First-principles data

Ac2In(SH)S4 (space group #36)
functional: r2SCAN
m*_h,∥c: 0.78 m₀
hole mass along the b-axis: 1.9 m₀
hole eff. mass (a direction): 2.0 m₀

Cr2CN (space group #12), (2+2) SL
functional: r2SCAN
density of states N(E) averaged over approximately E_F ± 0.4 eV: 0.525 states/eV per atom